compound & space group & method & remark & result \\
\hline
C4H8N12O6 & P21/c & MACE-MPA-0+D3(BJ) (machine-learned potential) & doubtful: it relaxed to a cell whose proportions differ from the given one's by over 8% & unit cell volume 638.3 Å³; number of atoms in the cell 60 \\
monoclinic SrBa5SO5 & Cm & HSE06 & - & unit cell volume (Z = 2) 539.7 Å³ \\
rhombohedral Ga3In4Sb6As & R3m & PET-OMat-S (machine-learned potential) & - & unit cell volume (hexagonal axes) 1375 Å³; number of atoms in the cell 42 \\
hexagonal Al2Cr & P6/mmm & OFR2 & - & unit cell volume 40.17 Å³; number of formula units Z 1 \\
monoclinic ZnPtCu3 & C2/c & PBEsol & - & unit cell volume 250.6 Å³; number of formula units Z 4; volume per atom 12.53 Å³ \\
calcite-type AlBO3 & - & WC & - & unit cell volume (hexagonal axes) 239.7 Å³; number of formula units Z 6 \\
triclinic Li4RbCs3Si2O8 & P1 & PBEsol & - & unit cell volume 272.9 Å³; number of atoms in the cell 18 \\
cubic BiSr2Li & Fm-3m & HSE06 & - & unit cell volume (16 atoms) 550.4 Å³ \\